Simulation summary

RbNaMgBr4 (space group P2_1/m, monoclinic) by r2SCAN+rVV10 → volume of the unit cell (14 atoms) 452.1 Å³
In2AlPSb2 (space group Cm, monoclinic) by PET-OMat-S (machine-learned potential) → volume of the unit cell 367.6 Å³, number of atoms in the cell 12
BaPt2Zn3 (space group P6/mmm, hexagonal) by HSE06 hybrid DFT → volume of the unit cell 119.0 Å³, number of formula units Z 1, volume per atom 19.83 Å³
MgZnTe2 (space group Pmn2_1, orthorhombic) by HSE06 hybrid DFT → volume of the unit cell 250.1 Å³, number of formula units Z 2
Rb2NiF6 (space group Fm-3m, cubic) by MACE-MPA-0 (machine-learned potential) → volume of the unit cell (36 atoms) 659.6 Å³
Mg16Nb31VO96 (space group P1, triclinic) by r2SCAN meta-GGA → volume of the unit cell 1630 Å³, number of formula units Z 1
VWIr10 (space group Imm2) by r2SCAN meta-GGA → volume of the unit cell 342.5 Å³, number of atoms in the cell 24
ScAgSn (space group P6_3mc, hexagonal) by MACE-MPA-0 (machine-learned potential) → volume of the unit cell (6 atoms) 132.7 Å³